- V12Fe3Co [Pmmm, No. 47]: r²SCAN unit cell volume (Z = 1) 198.9 Å³
- BaAgO2 [P4/mmm, No. 123]: LDA unit cell volume 62.87 Å³, number of formula units Z 1, volume per atom 15.72 Å³